compound & symmetry & case & theory & remark & result & expt. \\
\hline
Mg1 O6 Pt1 Sr2 & R-3 & - & DFT-r2SCAN & - & average volume of strontium atoms by Bader partitioning 15.8 Å3; average volume of magnesium atoms by Bader partitioning 4.4 Å3; average volume of platinum atoms by Bader partitioning 10.7 Å3; average volume of oxygen atoms by Bader partitioning 12.7 Å3 & - \\
cubic HfRu(110)/ReO3-type ScF3(110) interface & - & - & r²SCAN+rVV10 & this method failed a lab check: work of separation & work of separation per unit area 1.41 J m-2 & - \\
Ag1 Cu1 In2 Se4 & I-42m & conduction electrons & r²SCAN+SOC & The undoped crystal's own electrons and holes change the coefficient by 10 μV/K or more up to 10¹⁸ per cm³ at 300 K, up to 10¹⁹ at 600 K and up to 10¹⁹ at 900 K, and the second set's often at heavier doping and lower temperature too. Those values hang on the gap, and on giving electrons and holes the same relaxation time. r2SCAN usually makes a gap too narrow. HSE06 gives these bands a gap of 0.59 eV & max. power factor/τ (T = 300 K) 0.62 ×10¹⁰ W/(m K² s); max. power factor/τ (T = 600 K) 2.7 ×10¹⁰ W/(m K² s); max. power factor/τ (T = 900 K) 6.9 ×10¹⁰ W/(m K² s) & - \\
Br12 Sn5 Tl1 & C2/m & - & r²SCAN+rVV10 & - & number of 6s electrons per thallium atom in filled states 2.0; occupied Tl 6s band centre relative to EF -4.06 eV; number of 6p electrons per thallium atom in filled states 0.8; number of 5s electrons per tin atom in filled states 1.9; occupied Sn 5s band centre relative to EF -5.39 eV; number of 5p electrons per tin atom in filled states 1.5 & - \\
Ni4 Sn3 Y2 & Cmce & - & DFT-r2SCAN & - & volume 18.0 Å³/atom & - \\
La1 Ni1 Rh1 Sn2 & P4/nmm & - & DFT-r2SCAN & - & rigidity modulus 47.4 GPa; Young's modulus (Y) 124 GPa; Poisson coefficient 0.31; mass density 8.56 g/cm³; modulus of hydrostatic compression 110 GPa; elastic anisotropy (universal index) 0.24 & - \\
Cr1 In5 Mg1 & P4/mmm & - & DFT-r2SCAN & - & unscreened plasma energy of the conduction electrons 5.56 eV; smallest principal value of unscreened ħω_p 5.40 eV; lowest-energy plasmon 11.58 eV; negative of the ratio of the real to the imaginary part of the permittivity at 633 nm 0.73; solar absorptance of an opaque sample 24 %; T_lum (film thickness 10 nm) 16 % & - \\
Ca5 Mn3 O24 Ti5 Y3 & P1 & - & DFT-r2SCAN & - & volume 11.2 Å³/atom & - \\
L12 HfIr3 & - & applied [001]–[110] shear of +0.75% & PET-OMat-S (machine-learned potential) & - & elastic strain energy 0.553 meV per atom; stress in shear 1.512 GPa & - \\
Cu5 Fe1 & Cmmm & - & DFT-r2SCAN & - & mean NN distance 2.526 angstrom; c-axis lattice parameter 3.543 angstrom & - \\
B2 ScRu & Pm-3m & - & r²SCAN, from the Fermi surface & - & ⟨ωp⟩ 7.64 eV & - \\
Pt1 Sn1 Sr1 Zn2 & Imm2 & - & DFT-r2SCAN & - & volume 21.8 Å³/atom & - \\
Sb2 Ti3 & Pnma & 121Sb Mössbauer spectroscopy & DFT-r2SCAN & - & mean isomer shift δ with respect to InSb 1.72 mm/s & - \\
Pt1 Sm1 Sn1 & P-62m & - & DFT-r2SCAN & 4f levels left out & computed band-gap energy 0.00 eV & - \\
AuAsO4 & I-4 & - & DFT-r2SCAN & - & compression modulus 58 GPa & - \\
Au1 H2 Rb1 S2 & Pm & - & DFT-r2SCAN & doubtful & direction-averaged hole mass mh (harmonic mean) 1.902 m₀ & - \\
Hf1 O1 Zr1 & P3m1 & - & DFT-r2SCAN & - & volume 15.7 Å³/atom & - \\
Na6CdO4 & P42/nmc & - & DFT-r2SCAN & - & centroid of the Na-projected phonon DOS 214 cm^-1; centroid of the Cd-projected phonon DOS 121 cm^-1; centroid of the O-projected phonon DOS 328 cm^-1 & - \\
tetragonal PdO & P42/mmc & - & DFT-HSE06 & - & computed Eg^dir 0.904 eV & band gap 0.8 eV \\
As1 Cd1 In3 Se4 & P1 & - & r²SCAN+rVV10 & - & net spin moment 0.00 μ_B/atom & - \\
As1 P1 Sn1 Zn1 & R3m & - & DFT-r2SCAN & - & electron density-of-states effective mass 0.067 m₀; conduction-band effective DOS at 300 K 4.4e+17 per cm³; energy separation between the two lowest conduction bands 1.75 eV; hole effective mass 0.35 m₀; hole density-of-states effective mass 0.90 m₀; effective density of states in the valence band at 300 K 2.1e+19 per cm³ & - \\
CsAgCrCl6 & C2 & - & DFT-HSE06 & - & computed band-gap energy 1.57 eV & - \\
Ag1 Cs1 Rb2 S2 & Pnnm & - & r²SCAN+rVV10 & - & me*[100] 0.36 m₀; me*[010] 0.54 m₀; effective electron mass in the c direction 0.71 m₀ & - \\
Hf2 S1 Se5 Sn1 & P3m1 & +0.8% uniaxial strain parallel to [11-20] & HSE06+D3(BJ) & - & computed Eg^dir 1.686 eV; elastic strain energy 0.574 meV per atom; uniaxial stress (tension positive) 0.967 GPa & - \\
Cu4 La3 Si4 & Immm & - & DFT-r2SCAN & - & number of 5d electrons per lanthanum atom in filled states 2.3; occupied La 5d band centre relative to EF -2.41 eV; number of 4f electrons per lanthanum atom in filled states 0.2; occupied La 4f band centre relative to EF -1.87 eV; number of 3d electrons per copper atom in filled states 9.7; occupied Cu 3d band centre relative to EF -3.40 eV & - \\
Y2MgVO6 & R-3 & - & r²SCAN+U & - & on-site magnetic moment m_V 0.78 μB & - \\
Ag2 Pa1 Se6 Tl3 & C2/m & - & r²SCAN+rVV10 & - & intensity reflection coefficient at 450 nm 31 %; intensity reflection coefficient at 550 nm 32 %; intensity reflection coefficient at 633 nm 37 %; intensity reflection coefficient at 650 nm 37 % & - \\
(301)-oriented Ag2 F4 Pd1 surface & I4/mmm & 2 F (out of AgF2) termination above Ag (out of AgF2) and Pd & DFT-r2SCAN & - & offset of occupied surface levels above the VB edge 0.18 eV; average surface stress (fxx + fyy)/2 (positive in tension) 0.3 N/m & - \\
c-diindium trioxide & - & vanadium-on-In substitution & the study of a defect (r²SCAN, along one configuration coordinate) & - & defect luminescence FWHM at 300 K 0.53 eV; HR factor of the defect 10.1 & - \\
C1 Ca1 Cr1 & P4/nmm & - & r²SCAN+rVV10 & - & ε2^inter(0.5 eV) 51; ε2^inter(0.75 eV) 36; ε2^inter(1 eV) 20; ε2^inter(1.25 eV) 16; ε2^inter(1.5 eV) 13; ε2^inter(2 eV) 12 & - \\
MgGa6 & P4/nbm & - & DFT-r2SCAN & - & ε2^inter(3 eV) 16; ε2^inter(5 eV) 3.0 & - \\
Br2 F4 K2 Se1 & I4/mmm & - & r²SCAN shifted to the HSE06 gap & - & long-wavelength limit of the optical refractive index n∞ 2.03; ion-clamped dielectric constant 4.14; real part of the complex refractive index at 589 nm 2.42; Δn(λ → ∞) 0.896; Δn(589 nm) 1.689; direct absorption onset at α = 1 μm⁻¹ 2.64 eV & - \\